crystal & space group & functional & density of states at the Fermi level [per eV per atom] \\
\hline
Sr6Sb3O2 & I4/mmm & r²SCAN+rVV10 & 0.50 \\
AgMnPtO6 (silver manganese platinum oxide) & C2/c & DFT (r2SCAN) & 0.53 \\
Ca3Al8 & Immm & DFT (r2SCAN) & 0.35 \\
La-Co-Zn compound LaCoZn2 & R3m & DFT (r2SCAN) & 0.62 \\
EuNpP2 & R-3m & DFT (r2SCAN) & 1.22 \\
Sc-Rh-Ag compound Sc5RhAg4 & P4/mmm & DFT (r2SCAN) & 0.68 \\
Mn-Cu-Al compound MnCuAl2 & P4/mmm & DFT (r2SCAN) & 0.30 \\
La2CrN3 & C2/c & DFT (r2SCAN) & 0.27 \\
Ba4InNb3O12 (barium indium niobium oxide) & Im-3m & DFT (r2SCAN) & 0.26 \\
Cu5Te2Se2 & C2/m & DFT (r2SCAN) & 0.64 \\
Y-Mn-Al compound YMn2Al10 & Cmcm & DFT (r2SCAN) & 0.37 \\
Y3FeGe3 (yttrium iron germanide) & C2/m & DFT (r2SCAN) & 0.42 \\